* ScS (P6_3/mmc): DFT-r2SCAN bulk modulus K 105 GPa
* Lu3C2 (P-3m1): DFT-HSE06 bulk modulus K 62 GPa
* Sr2MgSbO6 (Fm-3m): DFT-r2SCAN bulk modulus K 132 GPa
* Ba2Mo2CO5 (P4/mmm): DFT-PBEsol bulk modulus K 189 GPa